First-principles data

Within r2SCAN, the magnesium iron chromium oxide Mg3Fe9Cr4O24 (space group P1) is found to have a volume of the conventional unit cell (Z = 1) of 425.2 Å³.

F2H18N2PdSn6 (space group C2/m) was studied in rVV10, where its unit cell volume (Z = 2) equals 878.0 Å³ and its volume per atom equals 15.14 Å³.

BaMgO8SSe (space group R3) was studied in PBEsol, where its cell volume V (hexagonal axes) equals 471.5 Å³ and its number of formula units Z equals 3.

Within r2SCAN, alpha-Bi2O11Ti4 is found to have a unit-cell volume (Z = 4) of 836.4 Å³ and a volume per atom of 12.30 Å³.

AuAg intermetallic (space group P-3m1) was studied in PBEsol, where its unit-cell volume equals 67.28 Å³ and its number of atoms in the cell equals 4.

Mg2ZrAu intermetallic (space group I4/mmm) was studied in PET-OMat-S (machine-learned potential), where its unit-cell volume (16 atoms) equals 324.7 Å³.

Cs2Ge3Te8Zn (space group P212121) was studied in rVV10, where its cell volume equals 2075 Å³ and its number of atoms in the cell equals 56.

the lead palladium oxide Pb3PdO4 (space group I4/mmm) was studied in PBEsol, where its cell volume equals 250.7 Å³ and its number of atoms in the cell equals 16.

IrPtAl2 intermetallic (space group Cmme) was studied in HISS, where its cell volume equals 224.1 Å³ and its number of formula units Z equals 4.

Within HSE06+D3, Br6PoRu (space group P-1) is found to have a unit cell volume (64 atoms) of 1939 Å³.

AsGa7N2P4 (space group R3m) was studied in r2SCAN+D3(BJ)-ATM, where its unit-cell volume (hexagonal axes, Z = 3) equals 747.3 Å³.

Bi2GaGe (space group P63/mmc) was studied in r2SCAN+rVV10, where its unit cell volume equals 219.8 Å³, its number of formula units Z equals 2 and its volume per atom equals 27.47 Å³.

Mg4AlInB12 (space group Immm) was studied in PBEsol, where its unit cell volume equals 343.7 Å³ and its number of formula units Z equals 2.

Within r2SCAN, CGeSi6Sn4 (space group P1) is found to have a volume of the unit cell (12 atoms) of 269.7 Å³.

CdCu5Se4Sn2Te4 (space group P-42m) was studied in r2SCAN, where its volume of the unit cell (16 atoms) equals 417.4 Å³.

WMoS4 (space group P-6m2) was studied in GFN1-xTB (tight binding) (remark: doubtful: it relaxed to a cell whose proportions differ from the given one's by over 8%), where its cell volume V equals 103.8 Å³ and its number of atoms in the cell equals 6.